Calculations on Cl8Np2V in C2/m, monoclinic with r2SCAN+U+rVV10 yield a unit-cell volume of 555.3 Å³, a number of formula units Z of 2 and a volume per atom of 25.24 Å³.
Calculations on BaCsNa4 in P-6m2, hexagonal with PET-MAD-S 1.6 (machine-learned potential) yield a conventional cell volume of 613.5 Å³ and a number of formula units Z of 2.
With r2SCAN, we obtain for CeAg2In in Fm-3m a volume of the unit cell (16 atoms) of 363.4 Å³.
With vdW-DF, we obtain for C6H6N2OS2 in P21, monoclinic a unit cell volume (34 atoms) of 417.6 Å³.
Calculations on AgAuHg2 in Fm-3m, cubic with MACE-MPA-0 (machine-learned potential) yield a unit cell volume of 324.6 Å³ and a number of atoms in the cell of 16.
With LDA, we obtain for As3CdGeIn2Sb in Cm, monoclinic a unit cell volume of 438.1 Å³, a number of formula units Z of 2 and a volume per atom of 27.38 Å³.
Calculations on Y2S2Te in I4/mmm with r2SCAN yield a cell volume V (Z = 2) of 273.6 Å³ and a volume per atom of 27.36 Å³.
Calculations on AlC2V3 in P63/mmc, hexagonal with PBEsol yield a unit cell volume of 128.3 Å³ and a number of formula units Z of 2.
With rev-vdW-DF2, we obtain for CoO3Sb in P4mm, tetragonal a unit cell volume of 62.81 Å³ and a number of atoms in the cell of 5.
With r2SCAN, we obtain for MoN3V2 in P-62m, hexagonal a unit cell volume of 54.06 Å³ and a number of formula units Z of 1.
Calculations on AlB2N3 in C2/m, monoclinic with rev-vdW-DF2 yield a unit-cell volume (24 atoms) of 247.9 Å³ and a volume per atom of 10.33 Å³.
Calculations on orthorhombic BaNi2P4 with r2SCAN yield a volume of the unit cell (14 atoms) of 245.7 Å³.
Calculations on Co4MnPd2Pt in Pmmm, orthorhombic with MACE-MPA-0 (machine-learned potential) yield a unit-cell volume (8 atoms) of 105.2 Å³ and a volume per atom of 13.16 Å³.
With r2SCAN, we obtain for LaLiO6Ti2 in C2/m, monoclinic a conventional cell volume (Z = 2) of 259.2 Å³.
With BEEF-vdW, we obtain for Al2NbTaV2 in Imm2, orthorhombic a volume of the conventional unit cell of 187.7 Å³ and a number of formula units Z of 2.
With LDA, we obtain for CN2Ti6Zr3 in C2/m, monoclinic a unit cell volume (Z = 2) of 349.3 Å³.